Simulation summary

tetragonal CaHfAu₂ [P4/mmm] by r²SCAN => volume of the conventional unit cell 86.44 Å³, number of formula units Z 1
alpha-SnS [Pnma] by rev-vdW-DF2 => volume of the unit cell (8 atoms) 197.2 Å³, volume per atom 24.65 Å³